With HSE06 + spin-orbit coupling, we obtain for positive charge carriers (holes) in CdGa4Sb4S (R3m) a maximum power factor divided by relaxation time at 300 K of 3.0 ×10¹⁰ W/(m K² s), a maximum power factor divided by relaxation time at 600 K of 8.6 ×10¹⁰ W/(m K² s) and a maximum power factor divided by relaxation time at 900 K of 15 ×10¹⁰ W/(m K² s). Calculations on free carriers (electrons) in bridgmanite (MgSiO3) (Pnma) with r2SCAN + spin-orbit coupling yield a maximum power factor divided by relaxation time at 300 K of 2.7 ×10¹⁰ W/(m K² s), a maximum power factor divided by relaxation time at 600 K of 7.6 ×10¹⁰ W/(m K² s) and a maximum power factor divided by relaxation time at 900 K of 14 ×10¹⁰ W/(m K² s).